DFT results

Formula & Symmetry & Method & Remark & Result \\
\hline
NaH$_2$N & I$\bar{4}$ & PBEsol & - & volume of the conventional unit cell (Z = 8) 390.4 Å³ \\
K$_2$AlF$_5$ & P4/mmm & LDA & - & volume of the conventional unit cell (8 atoms) 119.0 Å³ \\
LiBa$_4$Bi$_3$O$_{12}$ & Im$\bar{3}$m & r2SCAN & - & volume of the conventional unit cell (Z = 2) 615.7 Å³ \\
HfSiTe & P4/nmm & PBE & - & volume of the conventional unit cell 139.7 Å³; number of formula units Z 2 \\
AgGaSeS & I2$_1$2$_1$2$_1$ & r2SCAN & - & volume of the conventional unit cell 368.9 Å³; number of atoms in the cell 16; volume per atom 23.06 Å³ \\
SrScAgTe$_3$ & Cmcm & HSE06 & - & volume of the conventional unit cell (Z = 4) 700.9 Å³ \\
Ca$_3$V$_5$O$_{12}$ & R$\bar{3}$c & r2SCAN+U & - & volume of the conventional unit cell (hexagonal axes) 2873 Å³; number of formula units Z 12 \\
MgCu$_2$Ga & P4/mmm & SOGGA & - & volume of the conventional unit cell (4 atoms) 54.91 Å³ \\
La$_3$ZnGa$_2$ & P4/mmm & HSE06 & - & volume of the conventional unit cell 161.9 Å³; number of formula units Z 1 \\
KLi$_2$TaSi$_4$O$_{12}$ & C2 & r2SCAN & - & volume of the conventional unit cell 470.0 Å³; number of atoms in the cell 40 \\
Nb$_2$VMo & F$\bar{4}$3m & r2SCAN & - & volume of the conventional unit cell (Z = 4) 257.8 Å³; volume per atom 16.11 Å³ \\
ordered W$_{0.625}$Mo$_{0.375}$ & Im$\bar{3}$m & r2SCAN+rVV10 & - & volume of the conventional unit cell 250.3 Å³; number of atoms in the cell 16 \\
Al$_3$NP$_2$ & P6$_3$mc & PET-MAD-S 1.6 (machine-learned potential) & - & volume of the conventional unit cell (Z = 2) 202.7 Å³ \\
KCO$_2$H & Cmcm & HSE06 & - & volume of the conventional unit cell 286.5 Å³; number of formula units Z 4 \\
Ca$_3$CoC$_4$ & C2/m & PBEsol & - & volume of the conventional unit cell (Z = 2) 237.8 Å³; volume per atom 14.86 Å³ \\
Ta$_2$O$_5$ & Cmmm & LDA & - & volume of the conventional unit cell (Z = 2) 190.4 Å³ \\
ZrC & R3m & PBE & - & volume of the conventional unit cell (hexagonal axes) 490.2 Å³; number of formula units Z 15 \\
Li$_5$Cu$_2$Si$_2$ & P$\bar{3}$m1 & r2SCAN & - & volume of the conventional unit cell 116.4 Å³; number of formula units Z 1 \\
1T-PtSe$_2$ & P$\bar{3}$m1 & r2SCAN+D3(BJ) & doubtful: it relaxed to a cell whose proportions differ from the given one's by over 8% & volume of the conventional unit cell (Z = 1) 62.91 Å³ \\
As & P$\bar{3}$m1 & optPBE-vdW & - & volume of the conventional unit cell 53.52 Å³; number of atoms in the cell 2 \\
Rb$_8$MnW$_3$O$_{16}$ & Pm & r2SCAN+U & - & volume of the conventional unit cell 563.4 Å³; number of atoms in the cell 28; volume per atom 20.12 Å³ \\
Sr2HfZrO6 & Fm-3m & PET-OMAD-S+D3(BJ) (machine-learned potential) & - & volume of the conventional unit cell 546.9 Å³; number of formula units Z 4; volume per atom 13.67 Å³ \\
PrMn$_2$SiGe & Cmcm & MACE-MPA-0 (machine-learned potential) & - & volume of the conventional unit cell 352.6 Å³; number of formula units Z 4 \\
Be$_{11}$C$_4$N$_2$ & Amm2 & r2SCAN+rVV10 & - & volume of the conventional unit cell (34 atoms) 239.4 Å³ \\
ScTi$_3$N$_4$ & Cmmm & r2SCAN & - & volume of the conventional unit cell (16 atoms) 158.1 Å³ \\
Ba$_2$CuGa & R3m & r2SCAN+rVV10 & - & volume of the conventional unit cell (hexagonal axes) 454.4 Å³; number of atoms in the cell 12; volume per atom 37.87 Å³ \\
Hg$_6$SSe$_2$Te$_3$ & Pmm2 & Stillinger-Weber (force field) & - & volume of the conventional unit cell 362.8 Å³; number of atoms in the cell 12; volume per atom 30.23 Å³ \\
LaCu2Si2 & I4/mmm & PBE & - & volume of the conventional unit cell 173.3 Å³; number of atoms in the cell 10 \\
Sn$_2$SiO$_4$ & P4$_2$/mbc & r2SCAN+rVV10 & - & volume of the conventional unit cell (Z = 4) 376.3 Å³ \\
BaScGeF & P4/nmm & SevenNet-0 (machine-learned potential) & - & volume of the conventional unit cell (Z = 2) 201.3 Å³ \\
CaAl2S4 & I422 & PBEsol & - & volume of the conventional unit cell 296.5 Å³; number of formula units Z 2 \\
TiCoGe & P$\bar{6}$2m & PBEsol & - & volume of the conventional unit cell 119.3 Å³; number of atoms in the cell 9 \\